{"compound": "AuAs4", "space_group": "P21/c, #14", "method": "r²SCAN", "magnetic moment [μB/formula unit]": 0.00}
{"compound": "LiLaO2", "space_group": "P4/mmm, #123", "method": "r2SCAN+rVV10", "total spin moment [μB per formula unit]": 0.00}
{"compound": "MgHfNi2Bi2", "space_group": "P-4m2, #115", "method": "r2SCAN+rVV10", "magnetic moment [μB/formula unit]": 0.00}
{"compound": "Gd2AlO3N", "space_group": "I4mm, #107", "method": "r²SCAN", "magnetic moment [μB/formula unit]": 0.00}
{"compound": "Ca2CuOsO6", "space_group": "P21/c, #14", "method": "r²SCAN", "total magnetic moment [μB per formula unit]": 1.0}
{"compound": "MgSc2SnO6", "space_group": "R-3", "method": "r²SCAN", "magnetic moment per formula unit [μB]": 0.00}
{"compound": "Ca2MgSb2", "space_group": "Pnma", "method": "r²SCAN", "total magnetic moment per formula unit [μB]": 0.00}
{"compound": "Ag2PO4", "space_group": "P21/m, #11", "method": "r²SCAN", "magnetic moment [μB/formula unit]": 1.00}
{"compound": "Zn2SeS", "space_group": "P-4m2, #115", "method": "r2SCAN+rVV10", "magnetic moment per formula unit [μB]": 0.00}
{"compound": "LaFeC2", "space_group": "Cc, #9", "method": "GGA-PBEsol", "remark": "other calculations of this phase find no net moment", "total magnetic moment [μB/formula unit]": 0.88}
{"compound": "Sr3Ga2O6", "space_group": "I4/mmm, #139", "method": "r2SCAN+U", "total magnetic moment per formula unit [μB]": 0.00}
{"compound": "Ca2CoSbO6", "space_group": "P21/c, #14", "method": "r2SCAN+U", "net moment per formula unit [μB]": 0.00}